{"compound": "pabstite (BaSnSi3O9)", "system": "substitutional N on the O site (N_{O}), site 6k at 0.42 0.28 0.25", "method": "DD-RSH-CAM", "transition level above valence band (0/-1) [eV]": 4.58, "transition level below conduction band (0/-1) [eV]": 3.74}
{"compound": "NaRh2Al intermetallic", "space_group": "Fm-3m", "method": "r²SCAN", "density [g/cm³]": 7.49, "energy above competing phases [meV/atom]": 329, "cohesive energy [eV/atom]": 4.14, "states at Fermi level [per eV per atom]": 0.51}
{"compound": "Cs2B2S7", "space_group": "C2/c", "method": "HSE", "computed band gap [eV]": 3.86}
{"compound": "AgMg2InTe4 (silver magnesium indium telluride)", "space_group": "I-42m", "method": "r²SCAN+rVV10 and r²SCAN", "remark": "signs depend on the cell's orientation", "piezoelectric stress coefficient (e14) [C/m²]": 0.11, "piezoelectric stress coefficient (e36) [C/m²]": 0.12}
{"compound": "CaCoGa6 intermetallic", "space_group": "P4/mmm", "method": "r²SCAN", "interband ε2 (0.5 eV)": 80, "interband ε2 (0.75 eV)": 49, "interband ε2 (1 eV)": 41, "interband ε2 (1.25 eV)": 19, "interband ε2 (1.5 eV)": 14, "interband ε2 (2 eV)": 26}
{"compound": "NaLi5S6", "space_group": "R32", "method": "GGA-PBEsol", "volume [Å³/atom]": 17.4}
{"compound": "TlBaIO6", "space_group": "P-31c", "method": "r²SCAN", "electrons per atom (filled shells, Tl 6s)": 0.8, "band centre from the valence band top (filled shells, Tl 6s) [eV]": -5.35, "electrons per atom (filled shells, Tl 6p)": 0.7, "band centre from the valence band top (filled shells, Tl 6p) [eV]": -3.18, "electrons per atom (filled shells, Ba 5p)": 5.9, "band centre from the valence band top (filled shells, Ba 5p) [eV]": -10.21}
{"compound": "Mg8Pd2Pt intermetallic", "space_group": "Immm", "method": "r²SCAN", "bulk modulus [GPa]": 71}
{"compound": "W3O6(P2O7)", "space_group": "P21/m", "method": "r²SCAN+U", "density [g/cm³]": 5.44}
{"compound": "LiTlNd2Mo4O16", "space_group": "C2/c", "system": "O vacancy (V_{O}), site 8f at 0.23 0.16 0.87", "method": "r²SCAN with HSE06 band edges", "remark": "4f levels left out", "transition level above valence band (+2/+1) [eV]": 1.91, "transition level below conduction band (+2/+1) [eV]": 1.90, "transition level above valence band (+1/0) [eV]": 2.77, "transition level below conduction band (+1/0) [eV]": 1.04, "transition level above valence band (0/-1) [eV]": 3.21, "transition level below conduction band (0/-1) [eV]": 0.61}
{"compound": "FeNiSn4 intermetallic", "space_group": "P4/mcc", "method": "r²SCAN + SOC", "orbital moments (spins along c, Fe) [μB]": 0.068, "orbital moments (spins along c, Ni) [μB]": -0.005, "orbital moments (spins along a, Ni) [μB]": -0.002}
{"compound": "magnetite (iron(II,III) oxide)", "space_group": "Fd-3m", "method": "r²SCAN", "density [g/cm³]": 5.28, "energy above competing phases [meV/atom]": -31, "cohesive energy [eV/atom]": 5.26, "states at Fermi level [per eV per atom]": 0.45, "measured": "density = 5.2 g/cm³ (magnetite, synthetic), cohesive energy = 5 eV per atom (heat of atomization of crystalline solid)"}
{"compound": "CoVBr6 (cobalt vanadium bromide)", "space_group": "C2/m", "method": "r²SCAN+U+rVV10", "mean electron mass [m_e]": 3.80}
{"compound": "Bi5Ti2Ta15Nb2O54", "space_group": "P1", "system": "(010) surface", "method": "r²SCAN", "surface energy [J/m2]": 1.10}
{"compound": "LiGeSbTe3", "space_group": "P3m1", "method": "r²SCAN+rVV10", "energy of formation [eV/atom]": -0.34}
{"compound": "ScAsO3", "space_group": "R3m", "method": "r²SCAN", "electronic permittivity": 3.75, "ionic permittivity": 5.54, "refractive index": 1.94, "birefringence": 0.126, "reflectance below the gap": 0.102, "electronic polarisability [Å³ per formula unit]": 8.29}